r²SCAN run on trigonal Pd4Cu3As2 (space group P-3m1, No. 164) finished: unit-cell volume = 126.9 Å³, number of atoms in the cell = 9
LDA run on orthorhombic Sn2Pb3Si3 (space group Amm2, No. 38) finished: volume of the unit cell = 460.9 Å³, number of atoms in the cell = 16
r²SCAN run on trigonal U2SbN2 (space group P-3m1, No. 164) finished: unit-cell volume = 96.05 Å³, number of formula units Z = 1, volume per atom = 19.21 Å³
r²SCAN run on Sc2Ta2N (space group P4/nmm) finished: volume of the unit cell = 666.4 Å³, number of formula units Z = 8
r²SCAN run on orthorhombic Ga4AlP2N2Sb (space group Imm2, No. 44) finished: unit cell volume = 346.9 Å³, number of atoms in the cell = 20
PET-OMat-S (machine-learned potential) run on triclinic BeZnSn2Sb3P (space group P1, No. 1) finished: unit cell volume (8 atoms) = 225.0 Å³
PBEsol, at 300 K with vibrations, on the crystal relaxed again in that run on beta′-MgAg finished: cell volume V (2 atoms) = 36.14 Å³, volume per atom = 18.07 Å³
PBEsol run on orthorhombic HfZrTi2O8 (space group Pmm2, No. 25) finished: volume of the unit cell = 124.2 Å³, number of formula units Z = 1, volume per atom = 10.35 Å³
r2SCAN+rVV10 run on rhombohedral Al2TiS4 (space group R3m, No. 160) finished: unit cell volume (hexagonal axes, 84 atoms) = 1519 Å³
PBEsol run on orthorhombic RuVO4 (space group Cmmm, No. 65) finished: conventional cell volume (Z = 2) = 118.6 Å³
r²SCAN run on orthorhombic Cr2Pd3Pt3 (space group Fmmm, No. 69) (remark: not the ground state) finished: unit-cell volume = 473.8 Å³, number of atoms in the cell = 32, volume per atom = 14.81 Å³
EAM (force field) run on tetragonal Ti2Mo (space group I4/mmm, No. 139) finished: unit cell volume (6 atoms) = 100.8 Å³
r²SCAN run on orthorhombic Sr2CmO4 (space group Pbam, No. 55) finished: cell volume (14 atoms) = 225.5 Å³, volume per atom = 16.11 Å³
r²SCAN run on tetragonal Mg4PbP2Sb2 (space group P4/mmm, No. 123) finished: conventional cell volume (Z = 1) = 241.3 Å³
PBEsol run on rhombohedral V3Cr2C2N3 (space group R3m, No. 160) finished: cell volume (hexagonal axes, 30 atoms) = 255.8 Å³
HSE06+D3 run on YNi2B2C (space group I4/mmm) finished: cell volume = 123.6 Å³, number of atoms in the cell = 12, volume per atom = 10.30 Å³
r²SCAN run on kesterite-type Ag2ZnGeSe4 finished: unit cell volume = 397.1 Å³, number of formula units Z = 2
LDA run on MgZnCd6S3Se5 (space group Cm) finished: volume of the conventional unit cell = 794.6 Å³, number of formula units Z = 2, volume per atom = 24.83 Å³
r²SCAN run on cubic BaPt2 (space group Fd-3m, No. 227) finished: conventional cell volume = 517.7 Å³, number of atoms in the cell = 24
optB88-vdW run on hexagonal TiNbAlC (space group P6_3mc, No. 186) finished: cell volume V (Z = 2) = 114.2 Å³
PBEsol run on monoclinic Ba3Zn6Al3SiGe2 (space group C2, No. 5) finished: unit cell volume (30 atoms) = 627.9 Å³
r2SCAN+rVV10 run on monoclinic GeSiS3 (space group P2_1, No. 4) finished: cell volume = 484.4 Å³, number of atoms in the cell = 20
EAM (force field) run on bcc molybdenum finished: unit cell volume = 31.26 Å³, number of atoms in the cell = 2
r²SCAN run on orthorhombic Zr3FeC (space group Cmcm, No. 63) finished: volume of the conventional unit cell = 344.6 Å³, number of atoms in the cell = 20